First-principles data

According to r²SCAN+U, V3FeO8 (space group Cm) has a distance between the nearest vanadium and oxygen atoms of 1.63 Å and a distance between the nearest iron and oxygen atoms of 1.94 Å.